Within r2SCAN, tetragonal BaNdMn2O5 (P4/mmm, #123) (remark: 4f moments left out) is found to have a magnetic moment of 0.00 μB/formula unit.